Computed values

orthorhombic CaTlCsBrI3 (Imm2, orthorhombic) by HISS -> lowest optical phonon at the zone centre (negative if imaginary) -32.94 cm⁻¹